{"formula": "beta-Fe2O5P", "sg": "No. 141", "xc": "HSE06", "unit cell volume (Z = 4) [Å³]": 358.1}
{"formula": "ordered Cd0.5Zn0.5Se0.5Te0.5", "sg": "No. 46", "xc": "PBE", "unit cell volume (32 atoms) [Å³]": 947.5}
{"formula": "Ca4LaBiTa2O12", "sg": "P1", "xc": "r2SCAN", "unit cell volume [Å³]": 272.0, "number of atoms in the cell": 20}
{"formula": "MoSi2W5", "sg": "No. 115", "xc": "r2SCAN", "unit cell volume [Å³]": 118.3, "number of formula units Z": 1}